First-principles data

Formula, Symmetry, Case, Theory, Remark, Result
Ba(BF4)(PF6), P-62m, electrons in the conduction band, HSE06 with spin–orbit coupling, -, Seebeck coefficient at 900 K (doping 1e+18 per cm³) -574 μV/K; Seebeck coefficient at 900 K (doping 1e+19 per cm³) -377 μV/K; Seebeck coefficient at 900 K (doping 1e+20 per cm³) -189 μV/K
Na3CaMg3AlF14, R-3m, holes, r²SCAN with spin–orbit coupling, "The holes are so heavy that they may hop rather than move in bands, which the calculation assumes", Seebeck coefficient at 900 K (doping 1e+18 per cm³) 930 μV/K; Seebeck coefficient at 900 K (doping 1e+19 per cm³) 732 μV/K; Seebeck coefficient at 900 K (doping 1e+20 per cm³) 534 μV/K; Seebeck coefficient at 900 K (doping 1e+21 per cm³) 337 μV/K
La3SnO6, Cmc21, hole transport, HSE06 with spin–orbit coupling, -, Seebeck coefficient at 900 K (doping 1e+18 per cm³) 2 μV/K; Seebeck coefficient at 900 K (doping 1e+19 per cm³) 2 μV/K; Seebeck coefficient at 900 K (doping 1e+20 per cm³) 3 μV/K; Seebeck coefficient at 900 K (doping 1e+21 per cm³) -1 μV/K
MgPSeS2, C2/m, holes, r²SCAN with spin–orbit coupling, -, Seebeck coefficient at 900 K (doping 1e+18 per cm³) 744 μV/K; Seebeck coefficient at 900 K (doping 1e+19 per cm³) 546 μV/K; Seebeck coefficient at 900 K (doping 1e+20 per cm³) 348 μV/K; Seebeck coefficient at 900 K (doping 1e+21 per cm³) 160 μV/K